Q: What does r2SCAN+rVV10 give for Ag8GeTe6 in Pmn2_1?
A: The electrons per atom (filled shells, Ag 4d) is 9.9, the band centre from the valence band top (filled shells, Ag 4d) is -4.10 eV, the electrons per atom (filled shells, Ge 4s) is 1.4, the band centre from the valence band top (filled shells, Ge 4s) is -9.79 eV, the electrons per atom (filled shells, Ge 4p) is 2.5 and the electrons per atom (filled shells, Te 5s) is 1.8.

Task: estimate the r²SCAN result for Zr3CSb in Cmcm.
Answer: electrons per atom (filled shells, Zr 4d) 3.1, band centre from the Fermi level (filled shells, Zr 4d) -2.25 eV, electrons per atom (filled shells, C 2p) 3.3, band centre from the Fermi level (filled shells, C 2p) -3.13 eV, electrons per atom (filled shells, Sb 5s) 1.5 and band centre from the Fermi level (filled shells, Sb 5s) -10.26 eV